Simulation summary

AgHSe (Ama2); r²SCAN; total magnetization per formula unit: 0.00 μ_B
In14Ge6TeS28 (P-1); r²SCAN; total magnetization per formula unit: 0.00 μ_B
NpBi$_{2}$ (Cmce); r²SCAN; total magnetization per formula unit: 0.00 μ_B
Ga2SnTe (I-42d); r²SCAN+rVV10; total magnetization per formula unit: 0.00 μ_B
HfCrSi$_{2}$C$_{4}$ (P3m1); TPSS (remark: another spin order may be lower); total magnetization per formula unit: 1.97 μ_B
RuBi$_{2}$ (Pnnm); r²SCAN+rVV10; total magnetization per formula unit: 0.00 μ_B
Pb$_{2}$PtSn$_{3}$O$_{12}$ (P2/c); r²SCAN+rVV10; total magnetization per formula unit: 0.00 μ_B
SmCoAsO (P4/nmm); r²SCAN (remark: 4f moments left out; the magnetic order is undecided); total magnetization per formula unit: 0.57 μ_B
Ni$_{2}$Mo$_{3}$O$_{11}$ (P-1); r²SCANh; total magnetization per formula unit: 0.00 μ_B
U$_{3}$SnO (Pm-3m); PBE; total magnetization per formula unit: 5.41 μ_B
Ra$_{2}$Ca$_{2}$Bi$_{2}$O (Imm2); r²SCAN+rVV10; total magnetization per formula unit: 0.00 μ_B
cohenite (iron carbide); HSE06+D3; total magnetization per formula unit: 8.19 μ_B